| Formula | Symmetry | Case | Method | Remark | Result |
|---|---|---|---|---|---|
| Y6Mg23Ru | Fm-3m | - | DFT-r2SCAN | metallic, and in good metals electrons carry most of the heat | bulk over shear modulus 2.08; longitudinal sound speed 5.09 km/s; transverse sound speed 2.76 km/s; mean sound speed 3.08 km/s; Debye temperature 316 K; minimum lattice thermal conductivity 0.70 W/(m K) |
| rhombohedral Sc2SnSe | R-3m, #166 | - | DFT-HSE06 | doubtful: it includes the strain energy of another functional's geometry | formation energy -1.16 eV per atom |
| monoclinic KFeSe2 | C2/c, #15 | biaxial ε_∥ = +1.5%, (001) plane | DFT-PBEsol | doubtful | mean electron effective mass 2.22 electron masses |
| tetragonal SrMnSn | P4/nmm, #129 | - | DFT-r2SCAN | - | hole mass (in the ab plane) 0.23 m_e; hole mass (along c) 10 m_e |
| dolomite-type MgSn(BO3)2 | - | point defect Be(B) | r2SCAN with HSE06 band edges | - | transition level above valence band (0/-1) 2.00 eV; transition level below conduction band (0/-1) 3.85 eV |
| rhombohedral Y6CrO12 | R-3, #148 | - | DFT-r2SCAN | - | energy above hull 88 meV/atom; cohesive energy 6.65 eV/atom; density 5.17 g/cm³ |
| Rb2AgRhCl6 | Fm-3m | - | r2SCAN+rVV10 | - | distance to the next valence band 0.00 eV |
| tetragonal silver indium telluride | I-42d, #122 | point defect Ni(In), under the most favorable growth conditions for the defect | r2SCAN+rVV10 with HSE06 band edges | - | formation energy with Fermi level at valence band top (charge +2) 1.65 eV; formation energy with Fermi level at valence band top (charge +1) 1.22 eV; formation energy with Fermi level at valence band top (charge 0) 1.05 eV; formation energy with Fermi level at valence band top (charge -1) 1.43 eV; formation energy with Fermi level at valence band top (charge -2) 2.71 eV |
| antiperovskite Sr3SbN | Pm-3m | at 300 K | r2SCAN+rVV10 | - | frequency below which heat is carried (50%) 67 cm-1; frequency below which heat is carried (90%) 307 cm-1 |
| monoclinic Y6As3PS2 | C2/m, #12 | - | DFT-r2SCAN | - | shear modulus 60.3 GPa; Young's modulus 147 GPa; Poisson ratio 0.22; density 5.08 g/cm³; hydrostatic bulk modulus 87.7 GPa; universal anisotropy index 0.52 |
| BaMnGaF7 | C2/c | at 300 K | r2SCAN+U | - | cubic forces at classical thermal displacements percent of harmonic 20; four phonon percent of heat carrying phonons scattering 25; tunnelling percent of conductivity 59 |
| tetragonal Sr2NiBiN | P4/mmm, #123 | - | DFT-r2SCAN | - | field gradient's asymmetry (Bi) 0.00; quadrupole coupling size (Bi) 821 MHz; highest NQR line (Bi) 137 MHz; field gradient Vzz (N) -3.90 ×10²¹ V/m²; field gradient's asymmetry (N) 0.00; quadrupole coupling size (N) 1.93 MHz |